Calculated properties

crystal  space group  case  lab value  functional  remark  result
Zr6OsSb2  P-62m  -  -  GGA-PBEsol  -  formation energy -0.61 eV per atom
Cs2NaIrI6  Fm-3m  -  -  G0W0 with spin-orbit coupling  -  theoretical band gap 2.19 eV
NaMn4O8  I4/m  -  -  r²SCAN+U  -  density 4.43 g/cm³; energy above competing phases 20 meV/atom; states at Fermi level 0.36 per eV per atom
Zr2Pd  I4/mcm  wavelength: 633, thickness: 10  -  GGA-PBEsol  -  mean absorption of a small sphere in water from 700 to 1350 nm 3.7 μm² per μm³; mean ε2 of the transitions between bands from 800 to 2500 nm 62.9
TiRu2Ga  P4/mmm  -  -  GGA-PBEsol  -  bulk modulus 234 GPa
TaSnSe4  P2/m  isolated sheet, 1-layer-thick film  -  GGA-PBE  doubtful: it includes the strain energy of another functional's geometry  formation energy -0.55 eV per atom
zincblende InP  F-43m  under 6 GPa pressure  InP (zincblende, F-43m) at ambient pressure: electron mass = 0.08 m_e (298 K)  GGA-PBEsol  -  electron effective mass 0.07 electron masses
ordered Na0.8Li0.2F  C2/m  -  -  r²SCAN  -  magnetic moment 0.00 μB per atom
(NH4)2B4O7·H2O  C2  -  -  r²SCAN+rVV10  -  formation energy -1.49 eV per atom
InGaAlN3  P3m1  -0.8% biaxial strain in the (0001) plane  -  GGA-PBEsol  -  theoretical band gap 0.77 eV
ferroelectric Sn2P2S6  -  -  -  r²SCAN  -  formation energy -0.41 eV per atom
vacancy-ordered double perovskite Rb2SnCl6  Fm-3m  -  -  GGA-PBEsol  -  lowest optical phonon at the zone centre (negative if imaginary) 22.26 cm⁻¹
Ni8H  P-3m1  double counting: fixed, kelvin: 600  -  PBEsol+DMFT at 600 K with a fixed double counting, paramagnetic  -  paramagnet's gap by DMFT 0.0 eV; mass enhancement by DMFT 2.0; electronic heat capacity coefficient γ by DMFT, per formula unit 159.6 mJ/(mol K²); paramagnet's largest lasting local moment along one axis by DMFT 0.3 μB; largest instantaneous local moment along one axis by DMFT 1.05 μB
TaNbC  P3m1  -  -  GGA-PBEsol  -  bulk modulus 254 GPa
K4SnO4  P-1  -  -  r²SCAN  -  formation energy -1.68 eV per atom
Sc2GeI2  R-3m  -  -  r²SCAN+rVV10  -  density 4.90 g/cm³; energy above competing phases -44 meV/atom; cohesive energy 4.34 eV/atom
Sb2SSeTe  R3m  isolated sheet, 3-layer stack  -  PBE+D3(BJ)  doubtful  work function 4.07 eV
LiB2O3F  R3  element: F  -  r²SCAN, harmonic  -  lowest optical phonon at Γ (negative if imaginary) by r2SCAN 102 cm⁻¹; highest phonon at Γ without the LO shift by r2SCAN 1300 cm⁻¹; lowest phonon among the waves that double the cell (negative if imaginary) by r2SCAN 30 cm⁻¹; most imaginary phonon (negative, or 0 if there is none) by r2SCAN 0 cm⁻¹; top of the phonon spectrum by r2SCAN 1458 cm⁻¹; mean phonon frequency by r2SCAN 620 cm⁻¹
BaHg2Tl2  P4/nmm  wavelength: 532, thickness: 10  -  GGA-PBEsol  -  chroma C* 1; share of sunlight that a flat surface absorbs 38 %; share of daylight that a film 10 nm thick passes 23 %; width of the hyperbolic range of photon energy 0.00 eV
Li2ZrN2  P-3m1  -  -  GW (G0W0@PBEsol)  -  theoretical smallest direct gap 3.361 eV
HfTe2  P-3m1  -  -  vdW-DF  -  lowest optical phonon at the zone centre (negative if imaginary) 77.84 cm⁻¹
Cs2TiSe3  Cmcm  -  -  r²SCAN+rVV10  -  volume 34.3 Å³ per atom
KYBe4N4  P4/mcc  -  -  HSE06  -  theoretical least direct gap 3.41 eV
Si2S3  P-31m  -  -  HSE06  -  theoretical least direct gap 3.81 eV